DFT results

## Pb3CdS4 [R-3m]
PBEsol results
remark: doubtful
mean electron effective mass: 0.24 electron masses

## Ca2GeTe3 [P-3m1]
mTASK results
mean electron effective mass: 0.38 electron masses

## PbTiAs2O8 [P-3]
TASK results
remark: doubtful
mean electron effective mass: 2.51 electron masses

## BaNa2GeSSe3 [Cm], -1% biaxial strain in the (001) plane
r2SCAN results
mean electron effective mass: 0.49 electron masses

## TlCuFeF6 [C2]
r2SCAN+U results
mean electron effective mass: 35.00 electron masses

## SrAg2SiSe2S2 [C2]
r2SCAN results
mean electron effective mass: 0.26 electron masses

## P4S9 [P2_1/c], +2% uniaxial strain along [100], other dimensions held
r2SCAN+D3(BJ) results
remark: doubtful
mean electron effective mass: 1.70 electron masses

## Ca2MnNb2O8 [C2/c]
r2SCAN+U results
mean electron effective mass: 9.00 electron masses

## DyYGeCl2 [P3m1]
r2SCAN+rVV10 results
mean electron effective mass: 0.30 electron masses

## PbHo2S4 [Pnma]
r2SCAN results
mean electron effective mass: 1.60 electron masses

## C13H11BrN2O [P-1]
r2SCAN+rVV10 results
mean electron effective mass: 12.00 electron masses

## LiPbP [P4/nmm]
mBEEF results
mean electron effective mass: 0.19 electron masses